Within DFT (r2SCAN), CaMo3P [P-3m1] is found to have a volume of the unit cell of 381.0 Å³ and a number of formula units Z of 4.
Within non-SCC DFTB (tight binding), Si5C3 [P3m1] is found to have a unit cell volume (Z = 1) of 117.0 Å³ and a volume per atom of 14.62 Å³.
Within DFT (PBE), ScSbO4 [I4_1md] is found to have a volume of the conventional unit cell (Z = 4) of 294.0 Å³ and a volume per atom of 12.25 Å³.
Within DFT (PBEsol), Ca2ZnO3 [Immm] is found to have a volume of the conventional unit cell (12 atoms) of 146.4 Å³ and a volume per atom of 12.20 Å³.
Within PET-OMat-S (machine-learned potential), Ru3SnC [Pm-3m] is found to have a unit cell volume (Z = 1) of 68.43 Å³.
Within DFT (r2SCAN), LiZr2N3 [Immm] is found to have a unit-cell volume of 140.5 Å³, a number of formula units Z of 2 and a volume per atom of 11.71 Å³.
Within GFN1-xTB (tight binding), wurtzite GaN [P6_3mc] is found to have a volume of the conventional unit cell (4 atoms) of 51.83 Å³.
Within DFT (r2SCAN), Sr4Sb2O [I4mm] is found to have a volume of the conventional unit cell of 429.9 Å³ and a number of formula units Z of 2.
AgBi5Te2 [P-3m1] was studied in r2SCAN+rVV10, where its cell volume V (Z = 2) equals 532.5 Å³.
Mg2TeBr2 [R3m] was studied in HSE06+D3, where its volume of the unit cell (hexagonal axes, 30 atoms) equals 765.3 Å³.
Within DFT (r2SCAN), Ir3Ge2 [Cmcm] is found to have a unit cell volume of 298.0 Å³ and a number of atoms in the cell of 20.
Sb2OSSe [C2/m] was studied in rev-vdW-DF2, where its unit cell volume (20 atoms) equals 454.0 Å³.
Within DFT (r2SCAN), Sc3InO6 [R-3] is found to have a cell volume V (hexagonal axes) of 736.8 Å³ and a number of atoms in the cell of 60.
Ti3Ni2Zn [P4/mmm] was studied in PET-OMat-S (machine-learned potential), where its unit-cell volume equals 85.41 Å³ and its number of atoms in the cell equals 6.
Within DFT (r2SCAN), Zr2Sb [I4/mmm] is found to have a unit cell volume (Z = 4) of 272.3 Å³.
hafnon (HfSiO4) was studied in SevenNet-l3i5 (machine-learned potential), where its unit cell volume (Z = 4) equals 263.6 Å³.
Within rVV10, TiMoS2Te2 [P3m1] is found to have a volume of the conventional unit cell (Z = 1) of 138.8 Å³.
Ga2Al2Se3S [P3m1] was studied in PBEsol+D3, where its unit cell volume equals 374.4 Å³ and its number of formula units Z equals 2.
MgHg5Se6 [R32] was studied in DFT-LDA, where its volume of the unit cell (hexagonal axes) equals 970.8 Å³, its number of atoms in the cell equals 36 and its volume per atom equals 26.97 Å³.
CdGe2O5 [P-1] was studied in r2SCAN+D3(BJ)-ATM, where its cell volume (16 atoms) equals 178.4 Å³.
Within WC, ZrZn [Pm-3m] is found to have a cell volume V of 35.47 Å³ and a number of formula units Z of 1.
Within DFT (r2SCAN), Ge2HfZrO6 [P4mm] is found to have a cell volume V of 138.0 Å³ and a number of formula units Z of 1.
MoNCl3 [P-1] was studied in r2SCAN+rVV10, where its cell volume (Z = 4) equals 489.6 Å³.
Within r2SCAN+D3(BJ), Ca2Cl3Br [P3m1] is found to have a conventional cell volume of 171.7 Å³, a number of atoms in the cell of 6 and a volume per atom of 28.62 Å³.